First-principles data

ordered AlSb$_{0.5}$P$_{0.5}$ (I$\bar{4}$2d) by r2SCAN and r2SCAN+rVV10 => ε(0) 10.9
La$_4$Ir$_2$Te (R$\bar{3}$m) by r2SCAN+rVV10 => reflection dip wavelength λ$_{dip}$ 550 nm, minimum reflectance of the dip 30 %